DFT results

formula & symmetry & functional & result \\
\hline
SnZn$_{2}$SiN$_{4}$ & I$\bar{4}$ & DFT (PBE) & cell volume 194.1 Å³; number of formula units Z 2; volume per atom 12.13 Å³ \\
Pd$_{7}$Co$_{2}$Nb$_{2}$Zr & Pmmn & DFT (PBE) & unit-cell volume (24 atoms) 366.0 Å³ \\